* CoRhTe4 (space group P21/c): r²SCAN Co 3d PDOS at EF (states/eV/Co atom) 0.16, Rh 4d PDOS at EF (states/eV/Rh atom) 0.21, Te 5s PDOS at EF (states/eV/Te atom) 0.011, Te 5p PDOS at EF (states/eV/Te atom) 0.16
* Y6Pd2Ga (space group Immm): r²SCAN Y 4d PDOS at EF (states/eV/Y atom) 0.78, Pd 4d PDOS at EF (states/eV/Pd atom) 0.10, Ga 4s PDOS at EF (states/eV/Ga atom) 0.029, Ga 4p PDOS at EF (states/eV/Ga atom) 0.26
* YScPdGa (space group Amm2): r²SCAN Y 4d PDOS at EF (states/eV/Y atom) 0.62, Sc 3d PDOS at EF (states/eV/Sc atom) 0.76, Pd 4d PDOS at EF (states/eV/Pd atom) 0.12, Ga 4s PDOS at EF (states/eV/Ga atom) 0.020, Ga 4p PDOS at EF (states/eV/Ga atom) 0.55
* DyOsB2 (space group Pnma): r²SCAN Dy 5d PDOS at EF (states/eV/Dy atom) 0.24, Os 5d PDOS at EF (states/eV/Os atom) 0.76, B 2p PDOS at EF (states/eV/B atom) 0.19
* Pd4AgAu2 (space group P1): r²SCAN Pd 4d PDOS at EF (states/eV/Pd atom) 1.07, Ag 4d PDOS at EF (states/eV/Ag atom) 0.081, Au 5d PDOS at EF (states/eV/Au atom) 0.19
* LaMnRuGe2 (space group I-4m2): r²SCAN La 5d PDOS at EF (states/eV/La atom) 0.43, La 4f PDOS at EF (states/eV/La atom) 0.051, Mn 3d PDOS at EF (states/eV/Mn atom) 0.24, Ru 4d PDOS at EF (states/eV/Ru atom) 0.47, Ge 4s PDOS at EF (states/eV/Ge atom) 0.022, Ge 4p PDOS at EF (states/eV/Ge atom) 0.14
* HfPTe (space group Immm): r²SCAN Hf 5d PDOS at EF (states/eV/Hf atom) 0.076, P 3p PDOS at EF (states/eV/P atom) 0.045, Te 5s PDOS at EF (states/eV/Te atom) 0.001, Te 5p PDOS at EF (states/eV/Te atom) 0.090
* Nb10C7 (space group C2/m): r²SCAN Nb 4d PDOS at EF (states/eV/Nb atom) 0.51, C 2p PDOS at EF (states/eV/C atom) 0.072
* Ca3Pt8Bi (space group R3m): r²SCAN Ca 3d PDOS at EF (states/eV/Ca atom) 0.19, Pt 5d PDOS at EF (states/eV/Pt atom) 0.46, Bi 6s PDOS at EF (states/eV/Bi atom) 0.011, Bi 6p PDOS at EF (states/eV/Bi atom) 0.90
* LiCeCu2P2 (space group P-3m1): r²SCAN Ce 5d PDOS at EF (states/eV/Ce atom) 0.059, Ce 4f PDOS at EF (states/eV/Ce atom) 1.40, Cu 3d PDOS at EF (states/eV/Cu atom) 0.013, P 3p PDOS at EF (states/eV/P atom) 0.015
* strontium cobaltite (space group Cmc21): r2SCAN+U Sr 4d PDOS at EF (states/eV/Sr atom) 0.003, Co 3d PDOS at EF (states/eV/Co atom) 0.075, O 2p PDOS at EF (states/eV/O atom) 0.13
* RhPd2Sb4 (space group C2/m): r²SCAN Rh 4d PDOS at EF (states/eV/Rh atom) 0.39, Pd 4d PDOS at EF (states/eV/Pd atom) 0.19, Sb 5s PDOS at EF (states/eV/Sb atom) 0.044, Sb 5p PDOS at EF (states/eV/Sb atom) 0.37
* Y7PtS5 (space group Cmcm): r²SCAN Y 4d PDOS at EF (states/eV/Y atom) 0.64, Pt 5d PDOS at EF (states/eV/Pt atom) 0.17, S 3p PDOS at EF (states/eV/S atom) 0.069
* Y5CoRh4 (space group P4/mmm): r²SCAN Y 4d PDOS at EF (states/eV/Y atom) 0.30, Co 3d PDOS at EF (states/eV/Co atom) 0.17, Rh 4d PDOS at EF (states/eV/Rh atom) 0.30
* MgHfCoRh (space group P4mm): r²SCAN Hf 5d PDOS at EF (states/eV/Hf atom) 0.34, Co 3d PDOS at EF (states/eV/Co atom) 0.18, Rh 4d PDOS at EF (states/eV/Rh atom) 0.32
* TiSnS2 (space group P63/mmc): r²SCAN Ti 3d PDOS at EF (states/eV/Ti atom) 0.70, Sn 5s PDOS at EF (states/eV/Sn atom) 0.095, Sn 5p PDOS at EF (states/eV/Sn atom) 0.27, S 3p PDOS at EF (states/eV/S atom) 0.064
* TaV4Mn5 (space group P4/mmm): r²SCAN Ta 5d PDOS at EF (states/eV/Ta atom) 0.48, V 3d PDOS at EF (states/eV/V atom) 0.55, Mn 3d PDOS at EF (states/eV/Mn atom) 0.31
* Zr4TiCo (space group P4/mcc): r²SCAN Zr 4d PDOS at EF (states/eV/Zr atom) 0.94, Ti 3d PDOS at EF (states/eV/Ti atom) 0.86, Co 3d PDOS at EF (states/eV/Co atom) 0.42
* La2Ga3Al3 (space group P-6m2): r²SCAN La 5d PDOS at EF (states/eV/La atom) 0.46, La 4f PDOS at EF (states/eV/La atom) 0.070, Ga 4s PDOS at EF (states/eV/Ga atom) 0.018, Ga 4p PDOS at EF (states/eV/Ga atom) 0.21, Al 3p PDOS at EF (states/eV/Al atom) 0.21
* SrPtP (space group P-6m2): r²SCAN Sr 4d PDOS at EF (states/eV/Sr atom) 0.20, Pt 5d PDOS at EF (states/eV/Pt atom) 0.38, P 3p PDOS at EF (states/eV/P atom) 0.46
* Pt2ZnSi2 (space group C2/m): r²SCAN Pt 5d PDOS at EF (states/eV/Pt atom) 0.21, Zn 3d PDOS at EF (states/eV/Zn atom) 0.004, Si 3p PDOS at EF (states/eV/Si atom) 0.21
* Y3Mn2Sn7 (space group Cmmm): r²SCAN Y 4d PDOS at EF (states/eV/Y atom) 0.59, Mn 3d PDOS at EF (states/eV/Mn atom) 0.89, Sn 5s PDOS at EF (states/eV/Sn atom) 0.061, Sn 5p PDOS at EF (states/eV/Sn atom) 0.32
* Sr2PdPt4Si3 (space group P-4m2): r²SCAN Sr 4d PDOS at EF (states/eV/Sr atom) 0.35, Pd 4d PDOS at EF (states/eV/Pd atom) 0.48, Pt 5d PDOS at EF (states/eV/Pt atom) 0.36, Si 3p PDOS at EF (states/eV/Si atom) 0.51
* ZrRhAu (space group P63/mmc): r²SCAN Zr 4d PDOS at EF (states/eV/Zr atom) 0.80, Rh 4d PDOS at EF (states/eV/Rh atom) 0.29, Au 5d PDOS at EF (states/eV/Au atom) 0.16